Simulation summary

At the r2SCAN meta-GGA level, La2CoC in Immm shows a net magnetic moment of 0.00 μB per formula unit.
At the r2SCAN+rVV10 level, GdBi₁₁Ge₁₂Te₃₆ in P3, no. 143 (remark: the magnetic order is undecided) shows a total spin moment of 7.00 μB per formula unit.
According to r2SCAN meta-GGA, SrFe₆Sb in P1̄, no. 2 (remark: the magnetic order is undecided) has a net magnetic moment of 15.99 μB per formula unit.
At the HSE06 hybrid DFT level, Lu2ZnS4 in Fd-3m shows a total spin moment per formula unit of 0.00 μB.